First-principles data

compound	space group	functional	result
AgPdZr2F11	C2/m	HSE	electronic dielectric constant 2.38; refraction index 1.54; double refraction 0.028; sub-bandgap reflectance 0.046; high-frequency polarizability α∞ 17.5 Å³ per formula unit
AgMnVCl6	P-31c	r²SCAN+U shifted to the HSE06 gap	calculated absorption threshold measured from the band-gap energy 0.29 eV; direct absorption edge (α = 10 μm⁻¹) 4.06 eV; linear absorption coefficient (direct transitions, 589 nm) 0.00 per μm; limiting efficiency of a 0.5-micrometre-thick solar cell based on the direct absorption spectrum 12.9 %
Ca2MgAg5	I4/mmm	r²SCAN	unscreened intraband plasma energy 5.84 eV; lowest principal unscreened plasma frequency 5.75 eV; lowest volume plasmon energy Ep 7.91 eV; Q_LSP (−ε′/ε″) at 633 nm 0.97; solar absorptance of an opaque sample 26 %; luminous transmittance of a 10 nm thick film 36 %
Cr4GeSe8	R-3m	r²SCAN	net magnetization 0.42 T; DOS spin polarization at EF 68 %